1. alpha-manganese(II) orthosilicate: r²SCAN+U max. AM spin splitting 0.19 eV, average AM spin splitting 0.018 eV, energy of the lowest non-altermagnetic order relative to the lowest altermagnetic order 2.2 meV per magnetic atom